When the (11-1) surface of ZrTiO4 (P2/c) (ending in 2 O over O, from the bulk band edges) is calculated with HSE06 hybrid DFT, the surface ionization energy is 8.45 eV.
When holes in NaNbO2F2 (P2_1/c, No. 14) is calculated with HSE06 with spin–orbit coupling (remark: The holes are so heavy that they may hop rather than move in bands, which the calculation assumes), the highest power factor over relaxation time (300 K) is 15 ×10¹⁰ W/(m K² s), the highest power factor over relaxation time (600 K) is 16 ×10¹⁰ W/(m K² s) and the highest power factor over relaxation time (900 K) is 17 ×10¹⁰ W/(m K² s).
We ran r2SCAN meta-GGA on K2Na2Sm4Nb2O13 (C2/c) (remark: 4f levels left out) and found that its energy above hull is 0.0 meV/atom and its density is 5.40 g/cm³.
We ran r2SCAN meta-GGA on Ca2Bi2O5 (P21/c) and found that its hole mass (at 6° from c) is 0.78 m_e, its hole mass (along b) is 0.92 m_e and its hole mass (at 6° from the normal to the bc plane) is 1.6 m_e.
We ran OFR2 on Ti3Ni3GeSi2 (P-62m, No. 189) and found that its volume is 13.1 Å³ per atom.
When Ti4SnO10 (P-1, No. 2) is calculated with r2SCAN meta-GGA, the field gradient Vzz (Sn) is -3.60 ×10²¹ V/m² and the field gradient's asymmetry (Sn) is 0.98.
We ran HSE06 with spin–orbit coupling on electrons in Mg2AsPO7 (Cm) and found that its highest power factor over relaxation time (300 K) is 2.9 ×10¹⁰ W/(m K² s), its highest power factor over relaxation time (600 K) is 7.9 ×10¹⁰ W/(m K² s) and its highest power factor over relaxation time (900 K) is 14 ×10¹⁰ W/(m K² s).
We ran r²SCAN with HSE06 band edges on interstitial Ca in Ca2Al2O5 (Fmmm) (remark: further charges may be stable) and found that its transition level above valence band (+2/0) is 4.54 eV and its transition level below conduction band (+2/0) is 0.62 eV.
We ran r2SCAN meta-GGA on lithium pyrophosphate (Li4P2O7) (P2_1/c, No. 14) and found that its shear modulus is 33.2 GPa, its Young's modulus is 84.2 GPa, its Poisson ratio is 0.27, its density is 2.37 g/cm³, its hydrostatic bulk modulus is 59.2 GPa and its universal anisotropy index is 0.39.
When thorium digermanide (ThGe2) (Cmmm, No. 65) is calculated with r2SCAN meta-GGA, the unscreened plasma energy of free electrons is 3.37 eV, the least unscreened plasma energy over polarisations is 1.90 eV, the lowest plasmon is 15.51 eV, the sunlight absorbed by an opaque piece is 43 %, the daylight through a 10 nm film is 24 % and the width of hyperbolic range is 0.00 eV.
When YbAl2C2 (P-3m1, No. 164) is calculated with r2SCAN meta-GGA, the volume is 12.6 Å³ per atom.
Experiment gives CdGa2Te4 (I-4) a density of 5.77 g/cm³ (defect chalcopyrite). We ran HSE06 hybrid DFT on defect chalcopyrite cadmium gallium telluride and found that its calculated least direct gap is 1.95 eV, its calculated band gap with spin-orbit coupling is 1.63 eV, its density is 5.49 g/cm³ and its energy above competing phases is -17 meV/atom.